Simulation summary

* WOBr4 [I4, no. 79], T = 600 K: r2SCAN+rVV10 frequency at 50% cumulative lattice thermal conductivity for 100 nm grains 81 cm⁻¹, frequency at 90% cumulative lattice thermal conductivity for 100 nm grains 839 cm⁻¹
* BiInS [C2/m, no. 12], T = 300 K: r2SCAN+rVV10 frequency at 50% cumulative lattice thermal conductivity for 100 nm grains 34 cm⁻¹, frequency at 90% cumulative lattice thermal conductivity for 100 nm grains 93 cm⁻¹